Calculations on In5GaSn4 (P4/mmm, #123) with r2SCAN yield a unit cell volume (10 atoms) of 261.6 Å³. With PET-OMat-S (machine-learned potential), we obtain for La4PtO8 (Cmmm, #65) a volume of the conventional unit cell (26 atoms) of 382.7 Å³. Calculations on Fe23O32 (C2/m) with r2SCAN+U yield a unit cell volume (Z = 2) of 1189 Å³ and a volume per atom of 10.81 Å³. Calculations on BaCaPBr (R-3m) with LDA yield a volume of the unit cell (hexagonal axes) of 740.8 Å³, a number of formula units Z of 6 and a volume per atom of 30.87 Å³. Calculations on Mn4Te3S (R3m, #160) with PBE yield a volume of the conventional unit cell (hexagonal axes) of 678.5 Å³ and a number of atoms in the cell of 24. Calculations on barium zinc oxysulfide (BaZnOS) (P6_3mc, #186) with r2SCAN yield a conventional cell volume of 171.7 Å³ and a number of formula units Z of 2. Calculations on ScSbSeTe2 (R3m, #160) with vdW-DF-C09 yield a volume of the conventional unit cell (hexagonal axes, 15 atoms) of 428.5 Å³. With PBEsol, we obtain for hexagonal-diamond germanium (P6_3/mmc, #194) a unit cell volume of 91.08 Å³, a number of atoms in the cell of 4 and a volume per atom of 22.77 Å³. With PBEsol, we obtain for CsAgO2 (Cmcm, #63) a cell volume V of 377.8 Å³ and a number of formula units Z of 4. With PBEsol, we obtain for CsCuTeS7 (P2_1, #4) a cell volume V of 1146 Å³, a number of atoms in the cell of 40 and a volume per atom of 28.66 Å³. Calculations on BaCaSi (Pnma) with vdW-DF-cx yield a unit-cell volume (Z = 4) of 381.0 Å³. Calculations on NaDyF4 (P1, #1) with r2SCAN yield a unit cell volume of 214.6 Å³ and a number of atoms in the cell of 18. With LDA, we obtain for delafossite copper scandium oxide (R-3m, #166) a volume of the conventional unit cell (hexagonal axes) of 145.7 Å³ and a number of atoms in the cell of 12. Calculations on H-phase Ti2AlN with LDA yield a cell volume V of 100.2 Å³ and a number of atoms in the cell of 8. With r2SCAN+rVV10, we obtain for LiTl2CuS2 (Ibam, #72) a cell volume V (24 atoms) of 499.2 Å³. Calculations on Cs2Pb2Cl5F (Amm2, #38) with PBE yield a unit cell volume (Z = 2) of 686.0 Å³. Calculations on AlB7N8 (P-6m2, #187) with PET-OMAD-S+D3(BJ) (machine-learned potential) yield a unit cell volume (16 atoms) of 157.7 Å³ and a volume per atom of 9.856 Å³. With MACE-MPA-0+D3(BJ) (machine-learned potential), we obtain for RbBaHgBi (F-43m, #216) a volume of the unit cell of 603.0 Å³, a number of atoms in the cell of 16 and a volume per atom of 37.69 Å³. Calculations on HfTiMo2Si8 (Pm, #6) with PET-OMAD-S (machine-learned potential) yield a cell volume V (12 atoms) of 171.7 Å³. Calculations on Ag5Y (P4/mmm, #123) with r2SCAN yield a cell volume of 116.8 Å³, a number of formula units Z of 1 and a volume per atom of 19.47 Å³. With PBEsol, we obtain for Sn3SiO8 (P2/m, #10) a volume of the unit cell (12 atoms) of 132.9 Å³ and a volume per atom of 11.08 Å³. Calculations on Cd2ZrN2 (P-3m1, #164) with r2SCAN+SOC yield a volume of the unit cell of 73.96 Å³ and a number of atoms in the cell of 5. With HSEsol, we obtain for LiAlSi2O6 (C2/c, #15) a volume of the unit cell of 382.8 Å³, a number of atoms in the cell of 40 and a volume per atom of 9.570 Å³. With PET-MAD-S 1.6 (machine-learned potential), we obtain for Ti2GaAl (Pmmm, #47) a unit cell volume (4 atoms) of 63.03 Å³ and a volume per atom of 15.76 Å³. With SevenNet-l3i5 (machine-learned potential), we obtain for BST50 (BaSrTi2O6) (Fm-3m, #225) a unit cell volume (40 atoms) of 508.6 Å³. With vdW-DF2, we obtain for Ba2CuO2F2 (I4/mmm, #139) a cell volume of 242.9 Å³ and a number of formula units Z of 2. Calculations on cubic strontium zirconate (Pm-3m, #221) with CHGNet 0.3.0 (machine-learned potential) yield a conventional cell volume (5 atoms) of 73.98 Å³. With HSE06, we obtain for BaSiN2 (I222, #23) a cell volume of 300.8 Å³ and a number of atoms in the cell of 16. Calculations on BaCd2P2 (P-3m1, #164) with PET-OMAD-S (machine-learned potential) yield a volume of the unit cell (5 atoms) of 123.8 Å³. With r2SCAN, we obtain for Hf3ZrGe4 (Cm, #8) a volume of the unit cell of 292.4 Å³, a number of atoms in the cell of 16 and a volume per atom of 18.28 Å³. With PBEsol, we obtain for Hf2Ru3N5 (I4/mmm) a volume of the unit cell (Z = 2) of 205.7 Å³. Calculations on Sc5Sb4Se (I4/m, #87) with r2SCAN+rVV10 yield a conventional cell volume of 483.0 Å³ and a number of formula units Z of 2.